Crystal & System & Functional & Binding energy of the two layers [J/m²] \\
\hline
LaFI2 & sheet, two layers, parallel, I over La & PET-MAD-S 1.6+D3(BJ) (machine-learned potential) & 0.213 \\